DFT results

Formula	Space group	Method	Result
FeCoAlB	F4̄3m, No. 216	r²SCAN	D_calc 6.77 g/cm3; E_hull (compound itself excluded from the hull) 500 meV atom⁻¹; cohesion energy 4.70 eV per atom; N(EF) 0.43 per eV per atom
NdHg	Pm3̄m, No. 221	r²SCAN	D_calc 10.3 g/cm3